Nb2NiAl3 (R-3m, No. 166); MACE-MPA-0 (machine-learned potential); unit cell volume (hexagonal axes): 271.3 Å³; number of formula units Z: 3
AgZnGaS3 (Cm); r²SCAN; conventional cell volume (12 atoms): 250.0 Å³
RbKAuAs (P21/m); PBEsol; volume of the conventional unit cell (Z = 2): 241.9 Å³
cubic germanium telluride (Fm-3m, No. 225); PET-MAD-S 1.6 (machine-learned potential); unit cell volume (Z = 4): 213.1 Å³; volume per atom: 26.64 Å³
Mg3SnSi2N6 (P31m, No. 157); PET-OMAD-S (machine-learned potential); unit cell volume (12 atoms): 141.1 Å³; volume per atom: 11.76 Å³
ordered Mg0.8Hg0.2O (Immm, No. 71); PBE; volume of the conventional unit cell (20 atoms): 221.5 Å³; volume per atom: 11.07 Å³
Au2GeSSe2 (Imm2, No. 44); r²SCAN; cell volume (Z = 2): 290.1 Å³
M-yttrium niobate; PBE; volume of the conventional unit cell (Z = 4): 301.8 Å³
B4 zinc oxide; PBE; volume of the unit cell (4 atoms): 49.86 Å³; volume per atom: 12.46 Å³
NiCo6Al (P4/mmm); r²SCAN; unit-cell volume (8 atoms): 88.86 Å³
Rb4LaAc3S8 (R-3m, No. 166); r2SCAN+rVV10; cell volume (hexagonal axes): 1534 Å³; number of atoms in the cell: 48
niningerite (magnesium sulfide); PBE+D3; unit cell volume (8 atoms): 140.2 Å³
LiMg2Os3 (R-3m, No. 166); r²SCAN; unit cell volume (hexagonal axes): 282.6 Å³; number of formula units Z: 3
Ag8Zn3Sc4ZrF28 (P1, No. 1); r²SCAN; unit cell volume: 616.4 Å³; number of atoms in the cell: 44
Zr3VC2N2 (R3m, No. 160); PBEsol; unit cell volume (hexagonal axes, 24 atoms): 272.1 Å³
TiRuAl (P-62m); r²SCAN; volume of the unit cell (Z = 3): 135.2 Å³
ZrMoSe2Te2 (P3m1, No. 156); rVV10; unit cell volume: 155.2 Å³; number of atoms in the cell: 6
C15H16N2O4 (P-1, No. 2); r2SCAN+rVV10; volume of the unit cell: 636.4 Å³; number of atoms in the cell: 74
cubic antimony trioxide; MACE-MPA-0 (a learned potential that was trained on PBE), at its own relaxed structure and not DFT's; volume of the unit cell: 1601 Å³; number of formula units Z: 16
AgMg4Zn (Cmmm); MACE-MPA-0 (machine-learned potential); conventional cell volume: 237.5 Å³; number of atoms in the cell: 12
SbGaSe2Te (R3m, No. 160); PBE+D3(BJ); volume of the unit cell (hexagonal axes, Z = 3): 384.3 Å³
In5ScN6 (P31m, No. 157); LDA; conventional cell volume (12 atoms): 178.7 Å³
AsGaAlSb3 (Imm2); PBEsol; unit cell volume: 345.5 Å³; number of formula units Z: 2
zirconium trichloride (P6_3/mcm, No. 193); r2SCAN+D3; cell volume V (8 atoms): 211.8 Å³